Compound & Space group & Case & Method & Remark & Result \\
\hline
Heusler Au$_2$HfIn & - & - & r2SCAN & - & reflectivity for light of wavelength 450 nm 51 %; reflectivity for light of wavelength 550 nm 60 %; reflectivity for light of wavelength 633 nm 64 %; reflectivity for light of wavelength 650 nm 65 % \\
HgBeSe$_2$ & No. 122 & conduction-band electrons & HSE06+SOC & - & 300 K Seebeck coefficient when doped to 1e+18 carriers per cubic centimeter -259 μV K⁻¹; 300 K Seebeck coefficient when doped to 1e+19 carriers per cubic centimeter -98 μV K⁻¹; 300 K Seebeck coefficient when doped to 1e+20 carriers per cubic centimeter -27 μV K⁻¹ \\
ScIr2Ga & P4/mmm & - & r2SCAN & - & absorptive part of the interband relative permittivity at 0.5 eV 39; absorptive part of the interband relative permittivity at 0.75 eV 65; absorptive part of the interband relative permittivity at 1 eV 37; absorptive part of the interband relative permittivity at 1.25 eV 33; absorptive part of the interband relative permittivity at 1.5 eV 22; absorptive part of the interband relative permittivity at 2 eV 21 \\
Be3ZnSe4 & P-43m & at 2.5 GPa & GFN1-xTB (tight binding) & without LO-TO splitting & highest phonon wavenumber at q = 0 (without LO–TO splitting) 572 cm⁻¹ \\
Ru$_6$SiP$_3$ & No. 11 & - & r2SCAN & - & zz component of the Si electric-field-gradient tensor in its principal axis system -4.47 ×10²¹ V/m²; EFG asymmetry parameter η at the Si site 0.56 \\
Cr$_2$RuIr$_5$ & No. 38 & - & r2SCAN & - & μ_Ru -0.72 μ_B \\
In$_2$Al$_2$NSb$_3$ & No. 156 & - & PBEsol & - & N(E) within ~0.2 eV of E$_F$ 0.163 states/eV per atom \\
C$_{10}$H$_{22}$MgN$_4$O$_{16}$P$_4$ & No. 2 & - & r2SCAN+rVV10 & - & E$_{hull}$ 192 meV per atom; atomisation energy per atom 4.63 eV atom⁻¹; density ρ 1.95 g/cm³ \\
Sb$_4$S$_5$Cl$_2$ & No. 62 & - & r2SCAN+rVV10 & - & bulk modulus K 20 GPa \\
SrLaMnTaO6 & P21 & - & r2SCAN & - & formation energy per atom -3.18 eV atom⁻¹ \\
ScRuPtSn & I-4m2 & - & HSE06 & - & lowest zone-center optical phonon frequency (negative if imaginary) 120.7 cm⁻¹ \\
CrCu$_3$ & No. 59 & (001) biaxial strain, ε = +1% & PBEsol & - & N(E) within ~0.2 eV of E$_F$ 0.559 states/eV per atom; largest single-site spin moment (m$_{max}$) 2.920 μ_B; ΔE vs. the undeformed cell 1.570 meV per atom; direction-averaged in-plane stress σ$_{ip}$ (positive for tension) 2.305 GPa \\